Calculated properties

Crystal, Symmetry, Method, Result
CsRbYTlCl6, "F-43m, no. 216", rev-vdW-DF2, volume of the unit cell 1438 Å³; number of atoms in the cell 40
C3Si5, "R3m, no. 160", GFN1-xTB (tight binding), "unit cell volume (hexagonal axes, 24 atoms) 328.8 Å³"
TlInSc2O4, "Cm, no. 8", HSE06, cell volume (16 atoms) 282.4 Å³
InAlN2, "Pna21, no. 33", PBE, cell volume V 208.8 Å³; number of formula units Z 4
TiRuTe, "F-43m, no. 216", r2SCAN+rVV10, unit cell volume (12 atoms) 225.2 Å³; volume per atom 18.77 Å³
ZnHfN2, P3m1, rMS-RPBEl, cell volume 48.64 Å³; number of formula units Z 1
Ca4FeO5, "C2/m, no. 12", r2SCAN+U, unit cell volume 260.6 Å³; number of atoms in the cell 20; volume per atom 13.03 Å³
AgAl, P21/m, PET-OMat-S (machine-learned potential), conventional cell volume (8 atoms) 138.4 Å³